Computed values

Formula	Space group	Theory	Magnetic moment [μB per formula unit]
ScZnAgSe3	R3m	r2SCAN	0.00